DFT results

At the r2SCAN+rVV10 level, rhombohedral P$_{2}$TeSe$_{6}$ in R3, rhombohedral shows an average self-force constant of P of 280 N/m, an average self-force constant of Te of 116 N/m and an average self-force constant of Se of 108 N/m.
According to DFT-r2SCAN, monoclinic Li$_{4}$Sr$_{3}$Ge$_{2}$N$_{6}$ in C2/m, monoclinic has an average self-force constant of Li of 80 N/m, an average self-force constant of Sr of 103 N/m, an average self-force constant of Ge of 403 N/m and an average self-force constant of N of 189 N/m.